{"compound": "Pt3La7", "space_group": "P6_3mc", "method": "DFT-PBE", "volume of the unit cell [Å³]": 617.2, "number of formula units Z": 2}
{"compound": "C4H5ON2Br", "space_group": "P-1", "method": "r²SCAN+rVV10", "volume of the unit cell [Å³]": 277.2, "number of formula units Z": 2}